Calculated properties

compound; space group; theory; vibrational heat capacity at 298 K from PBEsol harmonic phonon calculations [J/(mol K)]
Nd3InC; Pm-3m; PBEsol, harmonic, at constant volume; 117.5
Bi₃CaBa; Pnna; PBEsol, harmonic, at constant volume; 123.0